DFT results

Ag₂In₂Te₃Se in C2 was studied in r²SCAN+rVV10, where its vibrational entropy S_vib at T = 50 K equals 85.6 J/(mol K), its vibrational entropy S_vib at T = 100 K equals 176.8 J/(mol K), its vibrational entropy S_vib at T = 200 K equals 299.2 J/(mol K), its vibrational entropy S_vib at T = 298 K equals 375.2 J/(mol K), its vibrational entropy S_vib at T = 600 K equals 512.8 J/(mol K) and its vibrational entropy S_vib at T = 1000 K equals 614.4 J/(mol K).

RhBi in P2₁3 was studied in PET-OMat, harmonic, at constant volume, on a structure that the potential relaxed and DFT didn't, where its constant-volume heat capacity CV at 298 K (MLIP, harmonic approximation) equals 49.0 J/(mol K).

lacunar spinel V₄GaSe₈ in F4̄3m was studied in PBEsol+DMFT, where its Sommerfeld parameter γ equals 68.00 mJ/(mol K²).

Within r²SCAN+rVV10, AgCuIn₂Se₄ in I4̄2m is found to have a vibrational entropy S_vib at T = 50 K of 64.0 J/(mol K), a vibrational entropy S_vib at T = 100 K of 143.2 J/(mol K), a vibrational entropy S_vib at T = 200 K of 259.2 J/(mol K), a vibrational entropy S_vib at T = 298 K of 333.6 J/(mol K), a vibrational entropy S_vib at T = 600 K of 470.4 J/(mol K) and a vibrational entropy S_vib at T = 1000 K of 571.2 J/(mol K).